Q: What does r²SCAN give for CsCl-type RhAl?
A: The cell volume is 26.40 Å³, the number of formula units Z is 1 and the volume per atom is 13.20 Å³.

Task: estimate the PBE result for ScTaO4 (Pbcn).
Answer: unit cell volume 283.3 Å³ and number of atoms in the cell 24

Q: What does HSE06 give for ScInGa2N4 (Cm)?
A: The conventional cell volume is 171.7 Å³ and the number of formula units Z is 2.

Task: estimate the r²SCAN result for Yb3Ga5O12 garnet.
Answer: conventional cell volume (160 atoms) 1813 Å³

Q: What does PBE give for fluorite-type SnO2 (Fm-3m)?
A: The volume of the unit cell (Z = 4) is 140.9 Å³ and the volume per atom is 11.74 Å³.

Task: estimate the PBE result for ordered Cd0.2Zn0.8S0.2Te0.8 (Imm2).
Answer: conventional cell volume (20 atoms) 569.9 Å³ and volume per atom 28.49 Å³

Task: estimate the r²SCAN result for Mg5Tl2 (Ibam).
Answer: unit cell volume (Z = 4) 642.3 Å³ and volume per atom 22.94 Å³

Task: estimate the PBEsol result for La2CrGa6 (Fm-3m) (remark: not the ground state).
Answer: unit cell volume (Z = 4) 701.7 Å³ and volume per atom 19.49 Å³

Q: What does r²SCAN give for ordered SnS0.75Te0.25 (R-3m)?
A: The cell volume (hexagonal axes) is 631.2 Å³ and the number of atoms in the cell is 24.

Task: estimate the revPBE result for thiospinel CuV2S4.
Answer: cell volume V 976.6 Å³, number of atoms in the cell 56 and volume per atom 17.44 Å³

Q: What does HSE06 give for KTlSn2Br6 (R3)?
A: The cell volume (hexagonal axes) is 1216 Å³, the number of formula units Z is 3 and the volume per atom is 40.54 Å³.

Q: What does PBEsol give for BaC2 (C2/c)?
A: The volume of the conventional unit cell is 271.7 Å³, the number of atoms in the cell is 12 and the volume per atom is 22.64 Å³.